Task: estimate the r2SCAN+U+rVV10 result for RbPuTiCl6 (space group C2/c).
Answer: N_v at 300 K 6e+20 cm^-3 and splitting between the top valence band and the next same-spin band 0.00 eV

Q: What does DFT-r2SCAN give for Ba2CaAuO6 (barium calcium gold oxide) (space group No. 225)?
A: The 5d-projected local density of states at the Fermi level per eV per barium atom is 0.10, the 3d-projected local density of states at the Fermi level per eV per calcium atom is 0.025, the 5d-projected local density of states at the Fermi level per eV per gold atom is 0.96 and the 2p-projected local density of states at the Fermi level per eV per oxygen atom is 1.17.

Q: What does DFT-HSE06 give for the (010) surface plane of SrMg3SnN4 (strontium magnesium tin nitride) (space group No. 8) (5.2 Å film)?
A: The surface EA is 3.72 eV.

Q: What does HSE12s give for graphitic zinc oxide?
A: The calculated E_gap is 3.09 eV.
In the lab, ZnO (phase not stated) shows a band gap of 3.4 eV (Zn-excess phosphor).